Computed values

Calculations on a C-for-As substitution in zincblende GaAs (in the growth limit that most favours this defect) with r²SCAN with HSE06 band edges yield a ΔH<sub>f</sub> (E<sub>F</sub> = E<sub>VBM</sub> + E<sub>g</sub>/2) of 1.49 eV.
With r²SCAN with HSE06 band edges, we obtain for interstitial Al in AlF3 (Cmcm) (in the growth that favours it most) a ΔH<sub>f</sub> (E<sub>F</sub> = E<sub>VBM</sub> + E<sub>g</sub>/2) of 1.00 eV.